DFT results

Within DFT (r2SCAN), IrPS (#198) is found to have an iridium phonon band centre of 168 cm-1, a phosphorus phonon band centre of 397 cm-1 and a sulfur phonon band centre of 360 cm-1.
Within r²SCAN+rVV10, defect chalcopyrite ZnAl2Te4 is found to have a zinc phonon band centre of 135 cm-1, an aluminum phonon band centre of 282 cm-1 and a tellurium phonon band centre of 106 cm-1.
Within DFT (r2SCAN), Ca3Ta2O8 (calcium tantalum oxide) (#64) is found to have a calcium phonon band centre of 228 cm-1, a tantalum phonon band centre of 183 cm-1 and an oxygen phonon band centre of 434 cm-1.
ZrTeS2 (#11) was studied in r²SCAN+rVV10, where its zirconium phonon band centre equals 175 cm-1, its tellurium phonon band centre equals 105 cm-1 and its sulfur phonon band centre equals 251 cm-1.
Within r²SCAN+U, BaEr2NiO5 (barium erbium nickel oxide) (#71) is found to have a barium phonon band centre of 98 cm-1, an erbium phonon band centre of 143 cm-1, a nickel phonon band centre of 238 cm-1 and an oxygen phonon band centre of 383 cm-1.
Within DFT (r2SCAN), KLi4Pd3F12 (potassium lithium palladium fluoride) (#204) is found to have a ⟨ωph⟩ of 278 cm-1, an equivalent Debye temperature for the first phonon frequency moment of 534 K, a maximum phonon gap of 45 cm-1, a zero-point vibrational energy of 51.7 meV per atom and a specific heat at constant volume at 298 K of 0.687 J g⁻¹ K⁻¹.
RbH2PO2 (#62) was studied in DFT (r2SCAN), where its rubidium phonon band centre equals 79 cm-1, its hydrogen phonon band centre equals 1347 cm-1, its phosphorus phonon band centre equals 475 cm-1 and its oxygen phonon band centre equals 416 cm-1.
Within DFT (r2SCAN), Ca2Pt2Ga (C2/c) is found to have a calcium phonon band centre of 168 cm-1, a platinum phonon band centre of 94 cm-1 and a gallium phonon band centre of 156 cm-1.
Within DFT (r2SCAN), filled skutterudite LaRu4P12 is found to have a lanthanum phonon band centre of 92 cm-1, a ruthenium phonon band centre of 213 cm-1 and a phosphorus phonon band centre of 327 cm-1.
Within DFT (r2SCAN), ZrS2 (zirconium sulfide) (#227) is found to have a zirconium phonon band centre of 152 cm-1 and a sulfur phonon band centre of 245 cm-1.
Within r²SCAN+U, BaDy2MnO5 (Pnma) is found to have a barium phonon band centre of 93 cm-1, a dysprosium phonon band centre of 144 cm-1, a manganese phonon band centre of 233 cm-1 and an oxygen phonon band centre of 367 cm-1.
Within r²SCAN+rVV10, Y2Te5O13 (#2) is found to have an yttrium phonon band centre of 186 cm-1, a tellurium phonon band centre of 185 cm-1 and an oxygen phonon band centre of 411 cm-1.
Within r²SCAN+rVV10, Ag2SnCl6 (silver tin chloride) (#148) is found to have a silver phonon band centre of 64 cm-1, a tin phonon band centre of 153 cm-1 and a chlorine phonon band centre of 178 cm-1.
intermetallic Ba2AgBi (#225) was studied in r²SCAN+rVV10, where its barium phonon band centre equals 71 cm-1, its silver phonon band centre equals 48 cm-1 and its bismuth phonon band centre equals 63 cm-1.
MgZnSe2 (P3m1) was studied in r²SCAN+rVV10, where its magnesium phonon band centre equals 263 cm-1, its zinc phonon band centre equals 139 cm-1 and its selenium phonon band centre equals 147 cm-1.
Within DFT (r2SCAN), Ag2Cr2SnS6 (silver chromium tin sulfide) (#12) is found to have a silver phonon band centre of 80 cm-1, a chromium phonon band centre of 236 cm-1, a tin phonon band centre of 139 cm-1 and a sulfur phonon band centre of 269 cm-1.